DFT results

At the DFT-PBEsol level, Co$_{7}$Hf in P$\bar{6}$m2 shows a conventional cell volume of 91.34 Å³ and a number of formula units Z of 1.
According to DFT-PBEsol, AlAuHf in F$\bar{4}$3m has a conventional cell volume (Z = 4) of 239.7 Å³.
According to DFT-PBEsol, Cd$_{3}$Ti$_{4}$ in P6/mmm has a conventional cell volume (Z = 1) of 125.9 Å³.
At the DFT-r2SCAN level, Ba$_{6}$H$_{8}$S in R$\bar{3}$ shows a conventional cell volume (hexagonal axes) of 1080 Å³ and a number of atoms in the cell of 45.
According to PET-OMat-S (machine-learned potential), Hf2TiCN2 in Imm2 has a conventional cell volume (12 atoms) of 136.0 Å³ and a volume per atom of 11.33 Å³.
At the DFT-r2SCAN level, SrCaGeO4 in Cmcm shows a conventional cell volume of 347.0 Å³ and a number of atoms in the cell of 28.
According to DFT-PBEsol, HfTiBa$_{2}$O$_{6}$ in Fm$\bar{3}$m has a conventional cell volume (40 atoms) of 537.9 Å³.
At the DFT-r2SCAN level, CaBeCO$_{3}$F$_{2}$ in Pm shows a conventional cell volume of 182.4 Å³ and a number of atoms in the cell of 16.
At the PW91 level, damiaoite (In$_{2}$Pt) shows a conventional cell volume (Z = 4) of 272.4 Å³ and a volume per atom of 22.70 Å³.
At the DFT-r2SCAN level, titanium monosilicide in Cmcm shows a conventional cell volume of 118.0 Å³ and a number of atoms in the cell of 8.
At the DFT-HSE06 level, Cu2CdTiSe4 in I-42m shows a conventional cell volume (Z = 2) of 378.2 Å³ and a volume per atom of 23.64 Å³.
At the DFT-PBEsol level, GaCu$_{2}$Zn$_{4}$ in I4/mmm shows a conventional cell volume of 200.5 Å³ and a number of atoms in the cell of 14.
According to MACE-MPA-0+D3(BJ) (machine-learned potential), ZrAl$_{2}$ZnN$_{4}$ in Pm has a conventional cell volume (Z = 1) of 96.02 Å³.
At the DFT-r2SCAN level, ZnIrSr in P$\bar{6}$m2 shows a conventional cell volume of 68.62 Å³, a number of atoms in the cell of 3 and a volume per atom of 22.87 Å³.
According to DFT-PBEsol, chalcopyrite CuGaTe2 in I-42d has a conventional cell volume of 428.0 Å³ and a number of atoms in the cell of 16.
At the SevenNet-0 (machine-learned potential) level, CoFeB$_{2}$ in Amm2 shows a conventional cell volume (8 atoms) of 62.87 Å³.
At the DFT-PBE level, rock salt scandium antimonide shows a conventional cell volume (Z = 4) of 204.4 Å³.
At the DFT-PBEsol level, Ti3Ni3Ge2Si in Imm2 shows a conventional cell volume (18 atoms) of 258.6 Å³.
At the DFT-PBE level, L12 Ir$_{3}$V shows a conventional cell volume (Z = 1) of 56.36 Å³ and a volume per atom of 14.09 Å³.
According to HISS, In$_{6}$AuAg$_{2}$Ni$_{3}$Pd$_{3}$ in R3 has a conventional cell volume (hexagonal axes, Z = 3) of 809.0 Å³ and a volume per atom of 17.98 Å³.
At the r2SCAN+rVV10 level, tungsten sulfoselenide in P$\bar{6}$m2 shows a conventional cell volume of 348.3 Å³ and a number of formula units Z of 6.
At the PET-MAD-S 1.6 (machine-learned potential) level, Ir2Au2Ga3Sn3 in Pm shows a conventional cell volume of 196.0 Å³, a number of formula units Z of 1 and a volume per atom of 19.60 Å³.
At the DFT-PBEsol level, AuAgTi$_{6}$ in Pm$\bar{3}$ shows a conventional cell volume of 129.1 Å³, a number of formula units Z of 1 and a volume per atom of 16.13 Å³.
At the DFT-PBEsol level, BiVTi$_{2}$ in P4/mmm shows a conventional cell volume of 69.05 Å³ and a number of formula units Z of 1.